Calculated properties

According to rev-vdW-DF2, Cu3PbO4 [Cm, monoclinic] has a cell volume of 205.6 Å³ and a number of formula units Z of 2.
According to PET-MAD-S 1.6+D3(BJ) (machine-learned potential), CsAuF6 [R-3] has a cell volume (hexagonal axes) of 415.7 Å³ and a number of formula units Z of 3.
According to vdW-DF2, Ba2Al [I4/mmm, tetragonal] has a conventional cell volume (Z = 2) of 282.9 Å³.
At the PBEsol level, V3B4 [Immm, orthorhombic] shows a cell volume of 117.5 Å³, a number of formula units Z of 2 and a volume per atom of 8.394 Å³.
At the PET-OMAD-S+D3(BJ) (machine-learned potential) level, orthorhombic silver(I) sulfate shows a volume of the conventional unit cell (Z = 8) of 730.0 Å³ and a volume per atom of 13.04 Å³.
At the PBEsol level, NbRu3 [Pmm2, orthorhombic] shows a volume of the conventional unit cell (Z = 1) of 57.21 Å³.
At the HSE06 level, KLiO [P4/nmm, tetragonal] shows a unit cell volume of 79.22 Å³ and a number of formula units Z of 2.
According to PET-OMAD-S (machine-learned potential), NbRuMo2 [Imm2, orthorhombic] has a cell volume V of 123.0 Å³ and a number of atoms in the cell of 8.
According to r2SCAN+rVV10, AgBr5 [P2_1/m, monoclinic] has a cell volume of 410.4 Å³ and a number of atoms in the cell of 12.
At the MACE-MPA-0 (machine-learned potential) level, Ni3Sn4 [C2/m] shows a cell volume (14 atoms) of 256.3 Å³.
According to HSEsol, D8₈ Mn5Si3 has a unit-cell volume (Z = 2) of 206.7 Å³.
According to HSE06, Cd3SiO5 [P4/nmm] has a unit cell volume (Z = 2) of 233.3 Å³ and a volume per atom of 12.96 Å³.
According to PET-OMat-S+D3(BJ) (machine-learned potential), mercury(I) fluoride (HgF) [I4/mmm, tetragonal] has a volume of the unit cell of 152.7 Å³ and a number of atoms in the cell of 8.
According to PET-OMat-S (machine-learned potential), Pd4In3Sn2 [C2/m, monoclinic] has a volume of the unit cell (18 atoms) of 376.0 Å³.
At the r2SCAN+rVV10 level, iron monotelluride (FeTe) [Cmme, orthorhombic] shows a cell volume V of 201.1 Å³ and a number of formula units Z of 4.
At the PBE level, YHfNbO6 [Cc] shows a volume of the conventional unit cell (36 atoms) of 438.1 Å³ and a volume per atom of 12.17 Å³.
At the PBE+U level, CoNi2V2O8 [Cmce, orthorhombic] shows a unit cell volume of 584.5 Å³, a number of atoms in the cell of 52 and a volume per atom of 11.24 Å³.
At the r2SCAN level, Mg3CdZn2Se6 [P3m1] shows a cell volume of 305.8 Å³, a number of formula units Z of 1 and a volume per atom of 25.49 Å³.
At the SevenNet-l3i5+D3(BJ) (machine-learned potential) level, InGa2Sb3 [P63mc] shows a unit cell volume (12 atoms) of 366.5 Å³.
At the MACE-MPA-0 (machine-learned potential) level, Sc4PdPt3 [R-3m, rhombohedral] shows a cell volume (hexagonal axes) of 430.6 Å³, a number of formula units Z of 3 and a volume per atom of 17.94 Å³.
According to r2SCAN, Sc2PtGa [P21/m] has a volume of the unit cell of 150.2 Å³, a number of atoms in the cell of 8 and a volume per atom of 18.77 Å³.
At the HSE06 level, La2Cu3Si [Pmm2, orthorhombic] shows a unit cell volume (6 atoms) of 130.0 Å³ and a volume per atom of 21.66 Å³.
According to PBE+D3(BJ), W2S3Se [P3m1] has a unit cell volume of 107.7 Å³ and a number of atoms in the cell of 6.
At the PET-OMat-S (machine-learned potential) level, Ir2Pt2Ni3 [C2/m, monoclinic] shows a unit cell volume (Z = 2) of 187.3 Å³ and a volume per atom of 13.38 Å³.